Simulation summary

## tetragonal AgPN2 [#122]
r2SCAN+rVV10 results
cell volume: 175.0 Å³
number of formula units Z: 4

## orthorhombic Mo2RuNi [#47]
LDA results
volume of the unit cell: 53.39 Å³
number of formula units Z: 1

## Co2NiSi6 [Immm]
LDA results
volume of the unit cell: 223.1 Å³
number of formula units Z: 2

## monoclinic Ca3In6BiSb2 [#12]
HSE06 results
cell volume V: 663.2 Å³
number of formula units Z: 2
volume per atom: 27.63 Å³

## Fe3CoP2 [Pmc21]
PBE results
volume of the unit cell: 130.1 Å³
number of formula units Z: 2

## trigonal ZrSSe [#156]
rev-vdW-DF2 results
volume of the unit cell (Z = 1): 71.46 Å³

## monoclinic InHOS [#11]
PBEsol results
volume of the unit cell (8 atoms): 123.4 Å³

## rock-salt SnS [Fm-3m]
r2SCAN results
unit cell volume (Z = 4): 196.1 Å³

## Ta2MoRe [Fm-3m]
LDA results
conventional cell volume: 252.6 Å³
number of atoms in the cell: 16

## alpha-GaN
PBE results
conventional cell volume (Z = 2): 47.45 Å³

## orthorhombic La4Pt3Ge2Te2 [#44]
PBE results
volume of the conventional unit cell (Z = 2): 572.4 Å³

## cubic perovskite LaAlO3
PBE results
volume of the conventional unit cell (5 atoms): 55.34 Å³

## AlSiTe [R-3m]
r2SCAN+rVV10 results
volume of the unit cell (hexagonal axes): 488.3 Å³
number of atoms in the cell: 18

## La2MoSbTe2 [P-4m2]
PBE results
unit cell volume: 176.5 Å³
number of formula units Z: 1

## hexagonal CsMgCl3 [P63/mmc]
PET-OMat-S (machine-learned potential) results
unit cell volume: 301.5 Å³
number of atoms in the cell: 10

## monoclinic Ca2Ge4Se3S3 [#10]
HSE06 results
unit cell volume (12 atoms): 271.0 Å³

## monoclinic Fe3GaO4F4 [#11]
r2SCAN+U results
cell volume (Z = 2): 259.0 Å³
volume per atom: 10.79 Å³

## monoclinic Mn3FePb2F12 [#5]
HSE06 results
unit cell volume: 562.4 Å³
number of atoms in the cell: 36
volume per atom: 15.62 Å³

## orthorhombic Zn6SeTe5 [#65]
PET-MAD-S 1.6 (machine-learned potential) results
unit cell volume: 548.3 Å³
number of formula units Z: 2

## Sr2HfTiO6 [P4mm]
PBEsol results
unit cell volume: 128.8 Å³
number of formula units Z: 1
volume per atom: 12.88 Å³

## orthorhombic MoVSi [#62]
PBEsol results
volume of the unit cell: 162.1 Å³
number of atoms in the cell: 12

## SnNb2O6 [C2/c]
r2SCAN+rVV10 results
unit cell volume (Z = 4): 462.6 Å³

## hexagonal La2O3 [P-3m1]
SevenNet-0 (machine-learned potential) results
cell volume V (Z = 1): 83.08 Å³

## rhombohedral Sc2BiSe [#160]
PBEsol results
cell volume (hexagonal axes, 12 atoms): 274.0 Å³

## trigonal Zr3CNS [#164]
r2SCAN results
volume of the unit cell (Z = 2): 171.5 Å³

## rhombohedral BiAlO3 [#161]
HSE06 results
conventional cell volume (hexagonal axes, 30 atoms): 333.3 Å³
volume per atom: 11.11 Å³

## orthorhombic Ta6MoW4Ir [#44]
r2SCAN results
volume of the unit cell: 399.0 Å³
number of atoms in the cell: 24

## orthorhombic YNiB2 [#38]
HSE06 results
volume of the unit cell (Z = 2): 108.4 Å³

## tetragonal C3Si7 [#119]
PBEsol results
unit cell volume (20 atoms): 289.6 Å³
volume per atom: 14.48 Å³

## orthorhombic CsRbSbF5 [#38]
r2SCAN results
unit cell volume (Z = 4): 646.8 Å³
volume per atom: 20.21 Å³

## tetragonal NaHf4IrBi2 [#140]
r2SCAN results
cell volume V: 707.5 Å³
number of formula units Z: 4

## rhombohedral PbHfS3 [#161]
PBEsol results
unit cell volume (hexagonal axes): 700.5 Å³
number of formula units Z: 6